AM05 gives tetragonal LaRu<sub>2</sub>SiAs (No. 107) a conventional cell volume of 176.1 Å³, a number of atoms in the cell of 10 and a volume per atom of 17.61 Å³.
r2SCAN meta-GGA predicts that tetragonal Zr<sub>6</sub>AgAl (No. 139) has a conventional cell volume (Z = 2) of 348.0 Å³.
r2SCAN meta-GGA gives tetragonal Ti<sub>5</sub>Mo<sub>4</sub>Fe (No. 123) a conventional cell volume (Z = 1) of 151.7 Å³ and a volume per atom of 15.17 Å³.
DFT (PBEsol) predicts that NiIn4 (Im-3m) has a conventional cell volume of 223.6 Å³, a number of formula units Z of 2 and a volume per atom of 22.36 Å³.
r2SCAN meta-GGA gives orthorhombic CaPtZn<sub>2</sub> (No. 62) a conventional cell volume (16 atoms) of 304.3 Å³ and a volume per atom of 19.02 Å³.
DFT (PBEsol) gives monoclinic Ba<sub>2</sub>Ag<sub>2</sub>Se<sub>3</sub> (No. 12) a conventional cell volume (Z = 4) of 762.0 Å³ and a volume per atom of 27.21 Å³.
DFT (PBEsol) gives monoclinic YMoN<sub>3</sub> (No. 15) a conventional cell volume (40 atoms) of 576.6 Å³.
r2SCAN meta-GGA gives tetragonal BaSr<sub>2</sub>Cu<sub>2</sub>Sc<sub>2</sub>O<sub>5</sub>Se<sub>2</sub> (No. 139) a conventional cell volume (Z = 2) of 455.3 Å³.
PET-MAD-S 1.6 (machine-learned potential) predicts that monoclinic Zn<sub>4</sub>Se<sub>2</sub>STe (No. 6) has a conventional cell volume of 186.5 Å³, a number of formula units Z of 1 and a volume per atom of 23.32 Å³.
r2SCAN meta-GGA predicts that cubic RuSi (No. 225) has a conventional cell volume of 114.8 Å³ and a number of formula units Z of 4.
HSE06 hybrid DFT predicts that double perovskite Ba<sub>2</sub>LuRuO<sub>6</sub> has a conventional cell volume (Z = 4) of 564.4 Å³ and a volume per atom of 14.11 Å³.
HSE06 hybrid DFT predicts that rhombohedral WRu<sub>3</sub>Si<sub>4</sub> (No. 146) has a conventional cell volume (hexagonal axes, 24 atoms) of 316.7 Å³.
r2SCAN meta-GGA predicts that TbMn2Ge2 (I4/mmm) has a conventional cell volume (10 atoms) of 181.1 Å³.
r2SCAN+rVV10 predicts that tetragonal La<sub>4</sub>SbTe<sub>2</sub> (No. 122) has a conventional cell volume (Z = 4) of 889.6 Å³.
TM predicts that YTiNO2 (I212121) has a conventional cell volume of 231.0 Å³, a number of formula units Z of 4 and a volume per atom of 11.55 Å³.
DFT-LDA predicts that tetragonal TiNbO<sub>4</sub> (No. 119) (remark: doubtful) has a conventional cell volume of 141.2 Å³ and a number of atoms in the cell of 12.
r2SCAN+rVV10 predicts that Sn2Ge5Te2I10 (P-3m1) has a conventional cell volume (Z = 1) of 667.7 Å³.
DFT-LDA predicts that TaN (P-6m2) has a conventional cell volume (Z = 1) of 20.79 Å³ and a volume per atom of 10.40 Å³.
r2SCAN+rVV10 predicts that defect chalcopyrite CdAl2S4 (I-4) has a conventional cell volume of 311.8 Å³ and a number of atoms in the cell of 14.
r2SCAN meta-GGA gives rhombohedral Cs<sub>2</sub>LiInCl<sub>6</sub> (No. 166) a conventional cell volume (hexagonal axes) of 1692 Å³ and a number of atoms in the cell of 60.
DFT-LDA gives orthorhombic Cu<sub>4</sub>CoNiSn<sub>2</sub> (No. 38) a conventional cell volume of 206.2 Å³ and a number of formula units Z of 2.
HSE06 hybrid DFT gives tetragonal KNaLiAsS<sub>4</sub> (No. 82) a conventional cell volume of 387.2 Å³ and a number of formula units Z of 2.
r2SCANh gives hexagonal ErSi<sub>2</sub> (No. 191) a conventional cell volume of 55.23 Å³ and a number of formula units Z of 1.
r2SCAN+rVV10 predicts that YCr2As3 (P63/mmc) has a conventional cell volume (Z = 2) of 226.8 Å³.
r2SCAN+rVV10 predicts that TmAg₂AsS₄ (P2, monoclinic) has a conventional cell volume (Z = 1) of 165.9 Å³.
r2SCAN meta-GGA gives monoclinic Ir<sub>2</sub>PbSn<sub>3</sub>Ge<sub>2</sub> (No. 14) a conventional cell volume (32 atoms) of 692.8 Å³ and a volume per atom of 21.65 Å³.
r2SCAN meta-GGA gives monoclinic Al<sub>7</sub>O<sub>10</sub> (No. 12) a conventional cell volume (Z = 4) of 701.8 Å³ and a volume per atom of 10.32 Å³.
DFT-LDA predicts that monoclinic TlAlF<sub>4</sub> (No. 15) has a conventional cell volume (Z = 4) of 305.3 Å³.
r2SCAN+rVV10 gives rhombohedral Nd<sub>2</sub>AgSe (No. 166) a conventional cell volume (hexagonal axes, Z = 3) of 330.8 Å³ and a volume per atom of 27.57 Å³.
HSE06 hybrid DFT gives monoclinic ZrTiSi<sub>4</sub> (No. 12) a conventional cell volume of 181.7 Å³ and a number of atoms in the cell of 12.
r2SCAN meta-GGA gives LaNdRhIrO6 (P21) a conventional cell volume (20 atoms) of 249.4 Å³.
r2SCAN+SOC gives rhombohedral K<sub>2</sub>CdGeCl<sub>6</sub> (No. 146) a conventional cell volume (hexagonal axes, 30 atoms) of 824.0 Å³.